{"compound": "InCuAg", "space_group": "I4/mmm", "method": "r2SCAN", "volume of the unit cell [Å³]": 215.9, "number of atoms in the cell": 12}
{"compound": "SnTiS4", "space_group": "Cm", "method": "HSE06+D3(BJ)", "volume of the unit cell [Å³]": 241.3, "number of atoms in the cell": 12, "volume per atom [Å³]": 20.11}
{"compound": "TiS2", "space_group": "P42/nmc", "method": "LDA", "volume of the unit cell [Å³]": 133.5, "number of atoms in the cell": 6}
{"compound": "Ni2GeTe5", "space_group": "R-3m", "method": "r2SCAN+rVV10", "volume of the unit cell (hexagonal axes, 48 atoms) [Å³]": 1156}
{"compound": "CsCl-type ZnSc", "method": "PBE", "volume of the unit cell [Å³]": 37.64, "number of atoms in the cell": 2}
{"compound": "CaSnZn2O4", "space_group": "C2/m", "method": "PBE", "volume of the unit cell (Z = 2) [Å³]": 212.8, "volume per atom [Å³]": 13.30}
{"compound": "Co2HfGe", "space_group": "P63/mmc", "method": "r2SCAN", "volume of the unit cell (Z = 2) [Å³]": 113.2}
{"compound": "wurtz-stannite CdCu2SiSe4", "method": "r2SCAN", "volume of the unit cell (Z = 2) [Å³]": 358.6}